Calculations on the cadmium nickel fluoride CdNiF5 [C2/c] with HSE06 yield a magnitude of the largest Ni magnetic moment within atomic spheres of 0.86 μB.
With HSE06, we obtain for BrCaFeO2 [C2/m] a magnitude of the largest Fe magnetic moment within atomic spheres of 3.87 μB and a magnitude of the largest O magnetic moment within atomic spheres of 0.11 μB.
Calculations on the rubidium copper zinc fluoride Rb3Cu2ZnF9 [P-3m1] with HSE06 yield a magnitude of the largest Cu magnetic moment within atomic spheres of 0.86 μB.
With HSE06, we obtain for Sr3CeFe2O9 [P-3m1] a magnitude of the largest Fe magnetic moment within atomic spheres of 3.51 μB.
With HSE06, we obtain for 6H-BaFeO3 [P63/mmc] a magnitude of the largest Fe magnetic moment within atomic spheres of 3.85 μB.
With HSE06, we obtain for the rubidium lithium iron chloride RbLiFe2Cl8 [C2/m] a magnitude of the largest Fe magnetic moment within atomic spheres of 3.94 μB and a magnitude of the largest Cl magnetic moment within atomic spheres of 0.15 μB.
Calculations on the zinc cobalt tin fluoride ZnCoSnF6 [P312] with HSE06 yield a magnitude of the largest Co magnetic moment within atomic spheres of 2.66 μB.
With HSE06, we obtain for NiMnTeO6 [P42nm] a magnitude of the largest Mn magnetic moment within atomic spheres of 2.73 μB and a magnitude of the largest Ni magnetic moment within atomic spheres of 1.69 μB.